## RbUO$_{3}$ (No. 221)
r²SCANh results
cell volume (Z = 1): 80.64 Å³

## NaSrGeNbO$_{6}$ (No. 216)
HSE06 results
unit-cell volume (40 atoms): 456.7 Å³

## Ba$_{2}$Mn$_{2}$BiAs$_{3}$ (No. 44)
r2SCAN results
unit-cell volume: 437.6 Å³
number of formula units Z: 2

## PdSe$_{2}$ (No. 205)
SevenNet-l3i5 (machine-learned potential) results
cell volume: 246.3 Å³
number of atoms in the cell: 12

## defect chalcopyrite CdAl$_{2}$S$_{4}$ (No. 82)
PBEsol results
unit cell volume (14 atoms): 309.6 Å³

## Al$_{8}$C$_{2}$S$_{7}$O (No. 8)
MACE-MPA-0 (machine-learned potential) results
volume of the unit cell (Z = 2): 683.3 Å³

## CaC$_{6}$ (No. 166)
r2SCAN results
cell volume (hexagonal axes): 217.2 Å³
number of formula units Z: 3

## scheelite-type YVO$_{4}$
r2SCAN results
unit cell volume (24 atoms): 283.2 Å³
volume per atom: 11.80 Å³

## Ag$_{2}$AuGe (No. 216)
PBEsol results
unit-cell volume: 273.0 Å³
number of atoms in the cell: 16

## In$_{3}$PSb$_{2}$ (No. 25)
PBEsol results
conventional cell volume: 375.5 Å³
number of atoms in the cell: 12

## CaLu$_{7}$Bi$_{8}$O$_{32}$ (No. 1)
B3LYP results
unit cell volume: 630.7 Å³
number of formula units Z: 1
volume per atom: 13.14 Å³

## TiTe$_{3}$ (No. 11)
rVV10 results
unit cell volume (Z = 2): 227.4 Å³

## IrTi4Al5 (P4/mmm)
r²SCAN+SOC results
unit cell volume: 156.6 Å³
number of formula units Z: 1

## HfRuGa (P-62m)
SevenNet-l3i5 (machine-learned potential) results
unit cell volume (9 atoms): 147.3 Å³

## SmPaO$_{4}$ (No. 123)
HSE06 results
unit cell volume (6 atoms): 78.96 Å³

## CrF$_{2}$ (No. 14)
r²SCAN+U results
cell volume V: 78.36 Å³
number of formula units Z: 2
volume per atom: 13.06 Å³